- NiSn [P63/mmc], -1.5% uniaxial strain along [0001]: DFT (r2SCAN) lowest optical phonon at the zone centre (negative if imaginary) 136.3 cm⁻¹